First-principles data

double perovskite Ca2ScNbO6, hole carriers; r2SCAN with spin–orbit coupling (remark: The holes are so heavy that they may hop rather than move in bands, which the calculation assumes); highest power factor over relaxation time (300 K) 19 ×10¹⁰ W/(m K² s); highest power factor over relaxation time (600 K) 25 ×10¹⁰ W/(m K² s); highest power factor over relaxation time (900 K) 29 ×10¹⁰ W/(m K² s)